{"formula": "orthorhombic PrCo2Ni3", "sg": "#51", "xc": "DFT (r2SCAN)", "cell volume V (12 atoms) [Å³]": 170.4}
{"formula": "V3Mo3Sb2", "sg": "R32", "xc": "PET-OMAD-S (machine-learned potential)", "unit cell volume (hexagonal axes, Z = 3) [Å³]": 366.7}
{"formula": "cubic LuPd2Sb", "sg": "#225", "xc": "DFT (LDA)", "unit cell volume [Å³]": 284.9, "number of atoms in the cell": 16}
{"formula": "monoclinic SrCaLaBiO6", "sg": "#7", "xc": "r2SCANh", "cell volume V [Å³]": 295.6, "number of formula units Z": 2}
{"formula": "monoclinic Sr2ZrTiO6", "sg": "#12", "xc": "SOGGA11", "unit-cell volume [Å³]": 266.7, "number of formula units Z": 2}
{"formula": "monoclinic Sr6Y2Al4O15", "sg": "#5", "xc": "DFT (r2SCAN)", "cell volume V (54 atoms) [Å³]": 775.4}
{"formula": "trigonal BaRhO6I", "sg": "#149", "xc": "vdW-DF", "volume of the conventional unit cell (9 atoms) [Å³]": 151.9}
{"formula": "orthorhombic MnPdPtNi", "sg": "#47", "xc": "PET-OMat-S (machine-learned potential)", "unit cell volume (Z = 1) [Å³]": 55.51, "volume per atom [Å³]": 13.88}
{"formula": "tetragonal Th2Ni2Hg", "sg": "#127", "xc": "DFT (r2SCAN)", "unit cell volume [Å³]": 212.6, "number of atoms in the cell": 10}
{"formula": "rhombohedral Ni2IrPt", "sg": "#166", "xc": "DFT (r2SCAN)", "unit cell volume (hexagonal axes) [Å³]": 156.0, "number of formula units Z": 3, "volume per atom [Å³]": 13.00}
{"formula": "Pb2BeCd3Se6", "sg": "P3m1", "xc": "DFT (PBEsol)", "unit cell volume [Å³]": 348.9, "number of atoms in the cell": 12}
{"formula": "cubic Sc3InN4", "sg": "#221", "xc": "DFT (r2SCAN)", "unit cell volume [Å³]": 94.42, "number of formula units Z": 1}
{"formula": "cubic Ba2Hf2Si3O12", "sg": "#198", "xc": "DFT (r2SCAN)", "cell volume V [Å³]": 1091, "number of atoms in the cell": 76}
{"formula": "triclinic ordered Al0.25Ga0.75P0.25As0.5Sb0.25", "sg": "#1", "xc": "optB88-vdW", "unit cell volume [Å³]": 198.8, "number of atoms in the cell": 8}
{"formula": "orthorhombic Na2PuO4", "sg": "#55", "xc": "DFT (r2SCAN)", "unit cell volume [Å³]": 188.4, "number of atoms in the cell": 14}
{"formula": "hexagonal LaGeSi", "sg": "#187", "xc": "DFT (LDA)", "unit-cell volume (Z = 1) [Å³]": 64.77}
{"formula": "rhombohedral La7CoBr12", "sg": "#148", "xc": "r2SCAN+rVV10", "unit cell volume (hexagonal axes, Z = 3) [Å³]": 2053}
{"formula": "body-centered cubic Rb", "xc": "DFT (PBEsol)", "cell volume (2 atoms) [Å³]": 172.4, "volume per atom [Å³]": 86.19}
{"formula": "rhombohedral ScCoH6", "sg": "#166", "xc": "SevenNet-l3i5 (machine-learned potential)", "volume of the conventional unit cell (hexagonal axes) [Å³]": 159.6, "number of formula units Z": 3, "volume per atom [Å³]": 6.650}
{"formula": "B2 TiPt", "xc": "DFT (PBE)", "unit cell volume (Z = 1) [Å³]": 32.04, "volume per atom [Å³]": 16.02}
{"formula": "AcRePO", "sg": "P4/nmm", "xc": "DFT (r2SCAN)", "conventional cell volume [Å³]": 150.6, "number of formula units Z": 2, "volume per atom [Å³]": 18.83}
{"formula": "orthorhombic BiTaO4", "sg": "#52", "xc": "HSEsol", "unit cell volume [Å³]": 324.0, "number of atoms in the cell": 24}
{"formula": "cubic Nb3Rh", "sg": "#223", "xc": "DFT (PBE)", "cell volume V (8 atoms) [Å³]": 137.8}
{"formula": "Sr8Si11", "sg": "Imm2", "xc": "DFT (r2SCAN)", "unit cell volume (Z = 2) [Å³]": 979.3, "volume per atom [Å³]": 25.77}